crystal  symmetry  functional  volume of the conventional unit cell (Z = 1) [Å³]
hexagonal LaPd2Pt3  P6/mmm  r2SCAN  111.0